hexagonal ordered Y2In0.5Al0.5 (P-6m2, #187) (on the lattice of Sc4InAl) was studied in r²SCAN, where its DOS within ~0.2 eV of EF equals 1.183 states/eV per atom.

orthorhombic Te2Se (Cmcm, #63) was studied in rev-vdW-DF2, where its DOS within ~0.2 eV of EF equals 0.640 states/eV per atom.

Heusler AlRu2Ti (Fm-3m, #225) was studied in HSEsol+SOC, where its DOS within ~0.2 eV of EF equals 0.683 states/eV per atom and its mean carrier speed at the Fermi energy equals 4.014 10⁵ m/s.

The (10-10) surface of MgCu2 (P63/mmc) (12.8 Å film) was studied in HISS, where its DOS within ~0.2 eV of EF equals 0.273 states/eV per atom.

Within GFN1-xTB (tight binding), monoclinic WNbSe4 (P2/m, #10) is found to have a DOS within ~0.2 eV of EF of 0.818 states/eV per atom, a polycrystalline shear modulus in the Voigt-Reuss-Hill approximation of 29.34 GPa, an E_VRH of 73.00 GPa and a Poisson's ratio (Voigt–Reuss–Hill average) of 0.244.

cubic Ni7Mn (Fm-3m, #225) was studied in WC, where its DOS within ~0.2 eV of EF equals 1.249 states/eV per atom, its DOS spin polarization near EF equals -56.64 % and its largest local spin magnetic moment μ_spin equals 3.144 μ_B.

tetragonal AlCo3Ti2 (P4/mmm, #123) (-1.5% biaxial strain in the (001) plane) was studied in r²SCAN, where its DOS within ~0.2 eV of EF equals 0.379 states/eV per atom, its DOS spin polarization near EF equals 71.51 % and its largest local spin magnetic moment μ_spin equals 1.258 μ_B.

tetragonal WCo2Si2 (I4/mmm, #139) was studied in r²SCAN, where its DOS within ~0.2 eV of EF equals 0.671 states/eV per atom.